DFT results

crystal & symmetry & theory & remark & magnetic moment [μB/formula unit] \\
\hline
ferrous pyrophosphate & C2/m & WC & other calculations of this phase find no net moment & 8.00 \\
BiMn2O2(PO4) & Pnma & r2SCAN+U & - & 0.00 \\
Ba2PbFeO6 & I4mm & DFT (r2SCAN) & - & 0.00 \\
Sr2Ca2As2O & I4/mmm & DFT (r2SCAN) & - & 0.00 \\